Zn4Pt2InAl (#187) / DFT-HSE06 / unit cell volume: 133.8 Å³ / number of formula units Z: 1 / volume per atom: 16.73 Å³
TlSrBr2Cl (#63) / r2SCAN+rVV10 / unit cell volume (Z = 4): 662.0 Å³
Ca3Pd2 (#71) / DFT-r2SCAN / unit cell volume (Z = 2): 256.9 Å³
MgLa3Y2 (P4/mmm) / vdW-DF2 / unit cell volume (Z = 1): 215.3 Å³ / volume per atom: 35.88 Å³
B2 FeAl / DFT-r2SCAN / unit cell volume (2 atoms): 23.17 Å³ / volume per atom: 11.59 Å³
NaSr2InI2Br4 (#1) / DFT-PBEsol / unit cell volume (Z = 1): 379.9 Å³
SrZnAsF (P4/nmm) / SevenNet-0+D3(BJ) (machine-learned potential) / unit cell volume: 150.2 Å³ / number of formula units Z: 2
MgZrOs2C4 (#99) / CHGNet 0.3.0 (machine-learned potential) / unit cell volume (8 atoms): 97.75 Å³
Na2NiRhGe2 (#115) / DFT-r2SCAN / unit cell volume (6 atoms): 112.1 Å³
PdWP2 (#194) / DFT-HSE06 / unit cell volume (Z = 2): 119.0 Å³
AlSCl (#11) / DFT (LDA) / unit cell volume: 131.0 Å³ / number of atoms in the cell: 6 / volume per atom: 21.83 Å³
LiLa2AuO2Te2 (#115) / r2SCAN+D4 / unit cell volume: 172.0 Å³ / number of formula units Z: 1
MgNiO2 (#47) / PET-OMat-S (machine-learned potential) / unit cell volume: 38.10 Å³ / number of atoms in the cell: 4
Sm3Al3V2O12 (#230) / DFT-r2SCAN / unit cell volume: 1878 Å³ / number of formula units Z: 8
D022 TiAl3 (I4/mmm) / DFT-PBEsol / unit cell volume (Z = 2): 124.6 Å³
Bi3PdO7 (#20) / DFT-r2SCAN / unit cell volume: 616.9 Å³ / number of formula units Z: 4
Zn3InBi3 (#21) / r2SCAN+rVV10 / unit cell volume (Z = 4): 821.2 Å³ / volume per atom: 29.33 Å³
Nb2Ru3Sn2 (#160) / DFT-r2SCAN / unit cell volume (hexagonal axes, Z = 3): 367.7 Å³
Al3PAs2 (P3m1) / PET-OMAD-S (machine-learned potential) / unit cell volume (Z = 1): 132.3 Å³
CaMg9O10 (#47) / DFT-r2SCAN / unit cell volume (20 atoms): 195.6 Å³
CrMo2B12 (#71) / DFT-PBEsol / unit cell volume (Z = 2): 241.5 Å³
Cd8S6SeTe (R3m) / PET-OMat-S (machine-learned potential) / unit cell volume (hexagonal axes): 1332 Å³ / number of formula units Z: 3
ScBN2 (R-3m) / r2SCAN+D3(BJ)-ATM / unit cell volume (hexagonal axes): 99.59 Å³ / number of atoms in the cell: 12 / volume per atom: 8.299 Å³
Rb2NiTe2 (#71) / DFT (LDA) / unit cell volume (Z = 2): 313.9 Å³
LiPdGaH6 (#163) / DFT-r2SCAN / unit cell volume: 150.7 Å³ / number of formula units Z: 2
cubic ScF3 / DFT-r2SCAN / unit cell volume: 65.44 Å³ / number of atoms in the cell: 4
VIr3 (#139) / DFT-PBE / unit cell volume (16 atoms): 225.8 Å³
Ca3MnO2(OH)5 (P-1) / r2SCAN+U+rVV10 / unit cell volume (32 atoms): 347.5 Å³
Ti3NbC4 (#166) / HSE12+SOC / unit cell volume (hexagonal axes): 245.1 Å³ / number of formula units Z: 3
PdNi6 (#166) / MACE-MPA-0 (machine-learned potential) / unit cell volume (hexagonal axes): 245.6 Å³ / number of formula units Z: 3
ScGaAl2N4 (#99) / DFT-PBEsol / unit cell volume: 75.24 Å³ / number of formula units Z: 1
Th3Ni3Bi4 (#220) / r2SCAN+rVV10 / unit cell volume: 927.6 Å³ / number of formula units Z: 4 / volume per atom: 23.19 Å³